Simulation summary

With r2SCAN+U, we obtain for orthorhombic Sc2VF9 (space group Cmmm) a unit-cell volume (24 atoms) of 411.4 Å³ and a volume per atom of 17.14 Å³.
Calculations on tetragonal Cs5Br4F (space group I4) with r2SCAN+rVV10 yield a unit-cell volume (20 atoms) of 852.2 Å³.
With MACE-MPA-0+D3(BJ) (machine-learned potential), we obtain for SnSi2S6 (space group C2) a unit-cell volume (Z = 2) of 410.4 Å³ and a volume per atom of 22.80 Å³.
With GGA-PBEsol, we obtain for chalcopyrite CuBS2 a unit-cell volume of 220.4 Å³ and a number of formula units Z of 4.
With GGA-PBEsol, we obtain for Ba3In2O6 (space group I4/mmm) a unit-cell volume (22 atoms) of 376.6 Å³.
Calculations on rhombohedral Ag2S3 (space group R-3m) with DFT-LDA yield a unit-cell volume (hexagonal axes, 15 atoms) of 252.8 Å³.
With r²SCAN, we obtain for orthorhombic BeAlBO4 (space group Cmcm) a unit-cell volume of 203.3 Å³, a number of atoms in the cell of 28 and a volume per atom of 7.260 Å³.
Calculations on orthorhombic Mg2GaSbN4 (space group Pmc21) with BEEF-vdW yield a unit-cell volume (16 atoms) of 214.5 Å³.